r2SCAN+rVV10 run on Cs₂CuP (Cmcm, no. 63) finished: mean electron mass = 0.40 m_e
r2SCAN run on Ca₂Bi₂(AsO₄)(PO₄)₂Cl (P1, no. 1) finished: shear modulus = 32 GPa, Young's modulus = 81 GPa
dielectric-dependent PBE0 run on Ge₀.₇Hf₀.₃O₁.₇₁N₀.₁₉/InP (remark: a learned potential made the glass; this method failed its lab check) finished: computed insulator gap = 5.430 eV
HSEsol run on Tl₂₃AgMg₄Cl₃₂ (Cmmm, no. 65) finished: computed band gap = 3.14 eV
r2SCAN run on BiCdS₂Cl (Pnma, no. 62) finished: strongest infrared line = 109 cm-1, strongest infrared line's intensity = 973 km/mol, total infrared intensity = 2143 km/mol, highest polar longitudinal frequency = 315 cm-1
r2SCAN+rVV10 run on Tl3La2ScSe6 (C2/m) finished: computed band gap = 1.36 eV
HSE06 run on Ag3Ga (Pm-3m), -1.6% biaxial strain in the (111) plane finished: computed band gap = 0.00 eV
r2SCAN run on KMgBO₃ (P2₁3, no. 198) finished: nearest neighbours (B–O) = 1.37 Å, nearest neighbours (Mg–O) = 2.10 Å, nearest neighbours (K–O) = 2.75 Å
r2SCAN run on Zr3BS2 (C2/m) finished: bulk modulus = 132 GPa
r2SCAN with HSE06 band edges run on Zr₃SiO₈ (I4̄2m, no. 121), Si self-interstitial, in the growth limit that most favours this defect (remark: further charges may be stable) finished: formation energy with Fermi level at valence band top (charge +4) = -11.05 eV, formation energy with Fermi level at valence band top (charge +3) = -6.17 eV, formation energy with Fermi level at valence band top (charge +2) = -2.42 eV, formation energy with Fermi level at valence band top (charge +1) = 2.44 eV, formation energy with Fermi level at valence band top (charge 0) = 6.66 eV
r2SCAN run on Ba₂Pt₅P (I4mm, no. 107) (remark: metallic, and in good metals electrons carry most of the heat) finished: bulk over shear modulus = 2.82, longitudinal sound speed = 3.75 km/s, transverse sound speed = 1.84 km/s, mean sound speed = 2.07 km/s, Debye temperature = 218 K, minimum lattice thermal conductivity = 0.52 W/(m K)
r2SCAN run on TbFe₂B₂ (I4/mmm, no. 139) finished: interband ε2 (0.5 eV) = 41, interband ε2 (0.75 eV) = 38, interband ε2 (1 eV) = 28, interband ε2 (1.25 eV) = 27, interband ε2 (1.5 eV) = 22, interband ε2 (2 eV) = 14
r2SCAN+rVV10 run on melt-quenched amorphous Ti₀.₉₂La₀.₀₈O₁.₉₆ (remark: a learned potential made the glass) finished: Cahill-Pohl minimum thermal conductivity at 300 K = 1.2 W/(m K), Cahill-Pohl minimum thermal conductivity at high temperature = 1.4 W/(m K), longitudinal speed of sound = 6.24 km/s, transverse speed of sound = 3.25 km/s
r2SCAN run on Y₄RhGa (C2/c, no. 15) (remark: metallic, and in good metals electrons carry most of the heat) finished: bulk over shear modulus = 2.45, longitudinal sound speed = 3.83 km/s, transverse sound speed = 1.97 km/s, mean sound speed = 2.21 km/s, Debye temperature = 221 K, minimum lattice thermal conductivity = 0.49 W/(m K)
HSE06 run on TbCl₂F (C2/c, no. 15), electron carriers finished: highest power factor over relaxation time (300 K) = 14 ×10¹⁰ W/(m K² s), highest power factor over relaxation time (600 K) = 36 ×10¹⁰ W/(m K² s), highest power factor over relaxation time (900 K) = 51 ×10¹⁰ W/(m K² s)
r2SCAN with spin–orbit coupling run on RbSmSe₂ (R3̄m, no. 166), mobile holes (h⁺) finished: Seebeck coefficient at 900 K (doping 1e+18 per cm³) = 641 μV/K, Seebeck coefficient at 900 K (doping 1e+19 per cm³) = 444 μV/K, Seebeck coefficient at 900 K (doping 1e+20 per cm³) = 256 μV/K, Seebeck coefficient at 900 K (doping 1e+21 per cm³) = 118 μV/K